First-principles data

Calculations on electrons in Ba6AsP3 (R3) with r²SCAN + SOC yield a highest power factor over relaxation time (300 K) of 2.3 ×10¹⁰ W/(m K² s), a highest power factor over relaxation time (600 K) of 6.0 ×10¹⁰ W/(m K² s) and a highest power factor over relaxation time (900 K) of 11 ×10¹⁰ W/(m K² s).
With r²SCAN + SOC, we obtain for hole carriers in zinc-blende indium antimonide (remark: The undoped crystal's own electrons and holes change the coefficient by 10 μV/K or more up to 10¹⁹ per cm³ at 300 K, up to 10¹⁹ at 600 K and up to 10¹⁹ at 900 K, and the second set's often at heavier doping and lower temperature too. Those values, of which some even have their sign reversed, hang on the gap, and on giving electrons and holes the same relaxation time. r2SCAN can close a real gap. HSE06 gives these bands a gap of 0.12 eV) a highest power factor over relaxation time (300 K) of 3.9 ×10¹⁰ W/(m K² s), a highest power factor over relaxation time (600 K) of 16 ×10¹⁰ W/(m K² s) and a highest power factor over relaxation time (900 K) of 34 ×10¹⁰ W/(m K² s).
With r²SCAN + SOC, we obtain for holes in Cu2ZnSiSe2S2 (C2) a highest power factor over relaxation time (with a coefficient of at least 100 microvolt per K, 300 K) of 15 ×10¹⁰ W/(m K² s).
With HSE06 + SOC, we obtain for free carriers (electrons) in rhombohedral Sr2Ca(AsO4)2 (R-3m, #166) a highest power factor over relaxation time (300 K) of 2.7 ×10¹⁰ W/(m K² s), a highest power factor over relaxation time (600 K) of 7.3 ×10¹⁰ W/(m K² s) and a highest power factor over relaxation time (900 K) of 13 ×10¹⁰ W/(m K² s).
Calculations on free carriers (electrons) in rhombohedral ZnHfO3 (R-3c, #167) with HSE06 + SOC yield a highest power factor over relaxation time (300 K) of 2.7 ×10¹⁰ W/(m K² s), a highest power factor over relaxation time (600 K) of 7.3 ×10¹⁰ W/(m K² s) and a highest power factor over relaxation time (900 K) of 13 ×10¹⁰ W/(m K² s).
Calculations on hole carriers in monoclinic SrScO(AsO4) (C2/c, #15) with r²SCAN + SOC yield a highest power factor over relaxation time (300 K) of 33 ×10¹⁰ W/(m K² s), a highest power factor over relaxation time (600 K) of 43 ×10¹⁰ W/(m K² s) and a highest power factor over relaxation time (900 K) of 48 ×10¹⁰ W/(m K² s).
With HSE06 + SOC, we obtain for free carriers (electrons) in trigonal ordered HfSe1.5S0.5 (P-3m1, #164) a highest power factor over relaxation time (with a coefficient of at least 100 microvolt per K, 300 K) of 11 ×10¹⁰ W/(m K² s).
Calculations on free carriers (electrons) in tetragonal tribarium silicate (Ba3SiO5) (I4/mcm, #140) with r²SCAN + SOC yield a highest power factor over relaxation time (300 K) of 17 ×10¹⁰ W/(m K² s), a highest power factor over relaxation time (600 K) of 32 ×10¹⁰ W/(m K² s) and a highest power factor over relaxation time (900 K) of 39 ×10¹⁰ W/(m K² s).